According to r²SCAN+rVV10, trigonal CsK2P [P-3m1] has a unit cell volume of 299.3 Å³, a number of atoms in the cell of 8 and a volume per atom of 37.41 Å³. At the PBE level, rhombohedral SrPbSe2 [R-3m] shows a unit cell volume (hexagonal axes) of 369.8 Å³ and a number of formula units Z of 3. At the r2SCAN level, hexagonal CaPd5 [P6/mmm] shows a unit cell volume of 107.3 Å³ and a number of atoms in the cell of 6. According to PBEsol, monoclinic Co2Fe3 [C2/m] has a unit cell volume of 109.8 Å³ and a number of formula units Z of 2. According to vdW-DF-cx, beta-tungsten oxide (W10O29) has a unit cell volume of 1083 Å³, a number of atoms in the cell of 78 and a volume per atom of 13.89 Å³. According to r2SCAN, β-NaBH4 [P42/nmc] has a unit cell volume of 107.0 Å³ and a number of atoms in the cell of 12. According to MACE-MPA-0 (machine-learned potential), vacancy-ordered double perovskite Cs2SnCl6 has a unit cell volume (Z = 4) of 1247 Å³. According to r²SCAN+rVV10, Rh4Sb3Te5 [R3] has a unit cell volume (hexagonal axes, Z = 3) of 798.8 Å³ and a volume per atom of 22.19 Å³. At the GFN1-xTB (tight binding) level, wurtzite SiGe shows a unit cell volume of 92.65 Å³ and a number of formula units Z of 2. According to HSE06, tetragonal Nb2MoZn [P4/mmm] has a unit cell volume of 65.33 Å³ and a number of formula units Z of 1. According to r2SCAN, tetragonal TaVMoGa4 [I-4m2] has a unit cell volume (14 atoms) of 210.8 Å³. At the r2SCAN level, Ti2Re3Cu2 [I4/mmm] shows a unit cell volume of 197.1 Å³ and a number of formula units Z of 2. At the PBEsol level, CuAu-ordered Ga2PAs shows a unit cell volume of 85.41 Å³ and a number of formula units Z of 1. According to SevenNet-0 (machine-learned potential), Co4Se5S3 [R3] has a unit cell volume (hexagonal axes) of 560.6 Å³ and a number of formula units Z of 3. According to r2SCAN, orthorhombic Sr3SeTe2 [Immm] has a unit cell volume of 425.5 Å³, a number of formula units Z of 2 and a volume per atom of 35.46 Å³. According to PBEsol, hexagonal Cu72AgSi23 [P-6m2] has a unit cell volume (Z = 1) of 1113 Å³.